DFT results

* inverse perovskite Ti₃InN, (100) surface plane: r2SCAN meta-GGA (remark: on the Ti2N side of (100), next to Ti) ΔE‡_diss(NH₃*, r²SCAN) 0.87 eV, r2SCAN transition-state energy for NH₃ dissociation -0.026 eV, r2SCAN final-state (FS) energy of NH₃ split into neighbouring adsorbates -1.90 eV